DFT results

Crystal; Space group; Method; Magnetic moment [μB/formula unit]
LaNiAs; P-6m2; r²SCAN; 0.00
Sc4SbS2; Cmcm; r²SCAN; 0.00